We ran r2SCAN meta-GGA on a Va_Ga[0] center in La3Ga4Al7 [C2/m] (4i site at (0.13, 0, 0.86), Ga-rich conditions) (remark: ends as Al on Ga's site beside a vacancy of Al) and found that its energy of formation is 0.90 eV.

We ran r2SCAN meta-GGA on SrBi6V4O20 [P-1] and found that its average net Bader charge per Sr atom is 1.67 e, its average net Bader charge per Bi atom is 2.03 e, its average net Bader charge per V atom is 2.24 e and its average net Bader charge per O atom is -1.14 e.

We ran r2SCAN+rVV10 on YCl2 [R3m] and found that its me* is 1.80 m_e.

When CoPd3 [R-3m] is calculated with r2SCAN meta-GGA, the volume-normalized absorption cross section of a small nanosphere in water (400–700 nm) is 15 μm²/μm³ and the volume-normalized absorption cross section of a small nanosphere in water (700–1350 nm) is 3.1 μm²/μm³.

When NiAu2CuSn2 [Immm] (+1.5% uniaxial strain along [001]) is calculated with r2SCAN meta-GGA, the electronic density of states near the Fermi level (within about 0.2 eV) is 0.404 states/eV per atom, the energy relative to the unstrained structure is 1.435 meV atom⁻¹ and the uniaxial stress σ (positive in tension) is 1.792 GPa.

We ran r2SCAN meta-GGA on CaY2ZrO6 [R3] and found that its largest linear electro-optic coefficient is 1.71 pm/V, its maximum electro-optic figure of merit n³r is 13.3 pm/V and its largest electro-optic n³r normalised to the permittivity along the field is 0.89 pm/V.

We ran r2SCAN meta-GGA on Y3Rh4In [R-3m] and found that its number of electrons in occupied 5p states per In atom is 2.1 and its normalized first moment of the occupied In 5p projected density of states about EF is -3.29 eV.

We ran r2SCAN with HSE06 band edges on Ga vacancy in luzonite Ga3AlAs4 [P-43m] (remark: further charges may be stable) and found that its number of unpaired electrons in the +3 charge state is 0.00, its number of unpaired electrons in the +1 charge state is 0.00, its number of unpaired electrons in the -1 charge state is 2, its number of unpaired electrons in the -2 charge state is 1 and its number of unpaired electrons in the -3 charge state is 0.00.

We ran HSE06 hybrid DFT on Ba2Ca2Zn3As3F5 [P4/nmm] (wavelength: 193) and found that its 193 nm refractive index calculated with the HSE06 hybrid functional is 1.04 and its Δn at 193 nm (HSE06 bands) is 0.240.

We ran r2SCAN meta-GGA on Rh4GeTe3 [Cmcm] and found that its ΔHf is -0.36 eV/atom.

We ran r2SCAN+rVV10 with HSE06 band edges on Fm-3m TiN(100) on C2/c Bi2Se3O10(11-1) (remark: this method failed a lab check: a barrier's change between two metals on one substrate) and found that its hole Schottky barrier is 4.16 eV.

When Mg2(SO3)(SO4) [P-1] is calculated with r2SCAN meta-GGA, the theoretical direct band gap is 5.71 eV.

We ran r2SCAN meta-GGA on Ta6C5 [P3112] (remark: metallic, and in good metals electrons carry most of the heat) and found that its K/G is 1.53, its P-wave velocity VP is 6.06 km s⁻¹, its speed of sound (transverse waves) is 3.58 km s⁻¹, its Debye-averaged speed of sound is 3.97 km s⁻¹, its θ_Debye is 516 K and its minimum lattice thermal conductivity is 1.4 W/m-K.

We ran r2SCAN+U on Li2UO3 [Cmmm] and found that its E_hull is 38 meV atom⁻¹ and its ρ is 6.48 g/cm^3.

When Cs2PbMnCl6 [Fm-3m] is calculated with r2SCAN+U+rVV10, the VB1–VB2 splitting in the spin channel of the VBM is 0.36 eV.

When PtCu5Al2 [Pbam] is calculated with r2SCAN meta-GGA, the cell volume per atom is 12.6 Å³/atom.